CsIn2WF8 in P-1 by r2SCAN+U => W spin moment magnitude (with SOC) 0.89 Bohr magnetons
Rb4TlLa3S8 in R-3m by r2SCAN+rVV10 shifted to the HSE06 gap => RI at 589 nm (polarization ⊥ c) 2.50, c-axis refractive index at 589 nm 2.33
Ca3MoO6 in Cmc21 by r2SCAN => crystal density 3.34 g/cm³, E_compound − E_competing phases 131 meV per atom, cohesive energy (E_coh) 5.70 eV atom⁻¹
a-As26Te28Se46 (at.%) by r2SCAN+rVV10 (remark: a learned potential made the glass; this method failed its lab check; its conductivities tend to be low) => κAF(300 K) 0.141 W/m-K, α(300 K) 0.111 mm²/s
IrCl6F2 in P21/c by r2SCAN+rVV10 => principal EFG component Vzz at the F site 17.3 ×10²¹ V/m², η of the EFG at F 0.58
NiZn3 in P63/mmc by r2SCAN => lightness (L*) 70, a* coordinate in CIELAB color space 19, CIELAB b* (+ yellow, − blue) -11, chroma in the CIE L*a*b* colour space 22
Tl3LaO3 in C2/m by r2SCAN+rVV10 => formation energy -1.70 eV atom⁻¹
Sc4Ag3In in R-3m by r2SCAN => Im ε_inter at ħω = 3 eV 7.4, Im ε_inter at ħω = 5 eV 7.4